Calculated properties

Formula & Space group & Method & Result \\
\hline
RbKCl$_2$F$_2$ & Cmcm & DFT-PBEsol & unit-cell volume 553.4 Å³; number of atoms in the cell 24; volume per atom 23.06 Å³ \\
Cd4SSeTe2 & P3m1 & DFT-PBE & cell volume V (16 atoms) 511.3 Å³ \\
AgLaO$_4$Ru & P2$_1$/c, no. 14 & DFT-r2SCAN & volume of the conventional unit cell 761.0 Å³; number of atoms in the cell 56 \\
AlCoSi & Aea2, no. 41 & DFT-r2SCAN & volume of the unit cell 629.3 Å³; number of atoms in the cell 48 \\